Cu₃BaH₅ [I4/mcm] by DFT-r2SCAN -> partial charge on hydrogen from Bader analysis -0.46 e
CsTcH8 [P2/m] by DFT-r2SCAN -> partial charge on hydrogen from Bader analysis -0.23 e